With DFT-r2SCAN, we obtain for TaMoRh6 [P-6m2] a bulk modulus of 292 GPa.
With r2SCAN+SOC, we obtain for PbPd2Pa2S6 [P-1, no. 2] a valence spin splitting of 0.00 meV, a valence spin splitting coefficient α of 0.00 eV Å, a conduction spin splitting of 0.00 meV and a conduction spin splitting coefficient α of 0.00 eV Å.